First-principles data

Crystal & Space group & Case & Functional & Total magnetic moment per atom [Bohr magnetons per atom] \\
\hline
tetragonal SnNiLa$_{2}$O$_{6}$ & P4/mmm, #123 & external pressure of 1.5 GPa & r²SCAN & 0.20 \\